Computed values

HSE06 gives CdPb4Se5 (I4/mmm, tetragonal) a unit-cell volume of 567.7 Å³ and a number of atoms in the cell of 20.
r2SCAN gives TiNbMoB2 (Pmc21, orthorhombic) a volume of the conventional unit cell of 118.3 Å³, a number of atoms in the cell of 10 and a volume per atom of 11.83 Å³.
LDA gives SrCaTi2N4 (P4mm, tetragonal) a conventional cell volume of 106.9 Å³ and a number of formula units Z of 1.
vdW-DF-cx gives Cs2FI (R-3m, rhombohedral) a unit cell volume (hexagonal axes, 12 atoms) of 456.8 Å³.
r2SCAN predicts that LaNiRhSnAs (P4/nmm, tetragonal) has a unit cell volume (Z = 2) of 194.6 Å³.
HSE06 predicts that CdBeHg2Te4 (I-42m, tetragonal) has a unit cell volume (16 atoms) of 504.1 Å³.
PBEsol predicts that Ga3PSb2 (P3m1, trigonal) has a cell volume V of 153.9 Å³ and a number of atoms in the cell of 6.
r2SCAN predicts that AgGe2As3 (Imm2, orthorhombic) has a volume of the conventional unit cell (Z = 2) of 287.3 Å³ and a volume per atom of 23.95 Å³.
EAM (force field) predicts that TaCo (Pm-3m, cubic) (remark: not the ground state) has a cell volume of 28.29 Å³, a number of atoms in the cell of 2 and a volume per atom of 14.14 Å³.
PET-OMat-S (machine-learned potential) gives Pb2H3Cl (P-3m1, trigonal) a cell volume V (6 atoms) of 102.8 Å³ and a volume per atom of 17.13 Å³.
PBEsol predicts that Sc8Ru2ZnCu (I4/mmm, tetragonal) has a unit-cell volume (Z = 2) of 467.9 Å³.
PBEsol predicts that MgYScPd3 (I4/mmm, tetragonal) has a unit cell volume of 432.5 Å³ and a number of formula units Z of 4.
PBE+U gives RbFeSi3O8 (C2, monoclinic) a conventional cell volume of 822.1 Å³, a number of atoms in the cell of 52 and a volume per atom of 15.81 Å³.
MACE-MPA-0 (machine-learned potential) gives Ba3In2Bi3Sb (Cm, monoclinic) a conventional cell volume (18 atoms) of 695.3 Å³.
GFN1-xTB (tight binding) predicts that Pb4Se2TeS (Cm, monoclinic) has a cell volume V of 418.9 Å³ and a number of atoms in the cell of 16.
r2SCAN gives CdHg2Zn2Se5 (R3m, rhombohedral) a unit-cell volume (hexagonal axes) of 797.2 Å³ and a number of formula units Z of 3.
PBE gives NbRe2 (I4/mmm, tetragonal) a volume of the unit cell of 95.46 Å³ and a number of formula units Z of 2.
PBEsol gives ordered Pd2Si0.75Ge0.25 (I4mm, tetragonal) a unit cell volume of 348.8 Å³ and a number of atoms in the cell of 24.
PBE+D3(BJ) predicts that rhombohedral Bi2Se3 (R-3m) has a conventional cell volume (hexagonal axes) of 422.2 Å³ and a number of formula units Z of 3.
vdW-DF-cx gives Na5Ca2LaN2 (R-3m, rhombohedral) a unit cell volume (hexagonal axes) of 875.4 Å³ and a number of atoms in the cell of 30.
r2SCAN+U predicts that DyNiPtO4 (P-1) has a unit cell volume (Z = 6) of 511.1 Å³ and a volume per atom of 12.17 Å³.
PBE+U gives Gd3YO6 (R-3) a unit cell volume (hexagonal axes, Z = 6) of 954.6 Å³.
PET-OMat-S (machine-learned potential) predicts that Li2CaSe2 (P-3m1) has a unit cell volume of 107.0 Å³, a number of atoms in the cell of 5 and a volume per atom of 21.41 Å³.
r2SCAN gives MgPd5Au2 (I4/mmm, tetragonal) a unit cell volume (Z = 2) of 250.1 Å³.
rigid-ion Morse (force field) gives corundum (alumina) a cell volume (hexagonal axes, Z = 6) of 250.1 Å³.
MS-PBEl gives Sc2GeN (P63/mmc) a cell volume of 125.3 Å³ and a number of formula units Z of 2.
PBEsol gives Na2InGaSe4 (I-4) a unit cell volume of 448.1 Å³ and a number of formula units Z of 2.
r2SCAN predicts that Na2NbO3F (I4mm) has a volume of the unit cell of 185.7 Å³ and a number of atoms in the cell of 14.
PBE gives marcasite-type ruthenium diantimonide (Pnnm, orthorhombic) a unit-cell volume (Z = 2) of 131.2 Å³.
PBEsol gives SnPbSe2 (P4/mmm, tetragonal) a volume of the unit cell of 109.8 Å³, a number of formula units Z of 1 and a volume per atom of 27.45 Å³.
PBEsol gives zirconium disilicide (Cmcm, orthorhombic) a unit cell volume of 195.7 Å³ and a number of formula units Z of 4.
r2SCAN predicts that Pd3PtNi4Ge2Ti2 (I4mm, tetragonal) has a conventional cell volume (24 atoms) of 334.2 Å³.